Simulation summary

* LiCu3AgZn4 [Imm2]: SevenNet-0 (machine-learned potential) conventional cell volume (Z = 2) 249.8 Å³
* MnNi6Zn [P4/mmm]: DFT-r2SCAN cell volume (Z = 1) 88.48 Å³
* t-LaVO4: DFT-HSE06 cell volume V (Z = 4) 363.1 Å³
* ScNbO4 [P21/c]: SevenNet-0 (machine-learned potential) cell volume (12 atoms) 148.0 Å³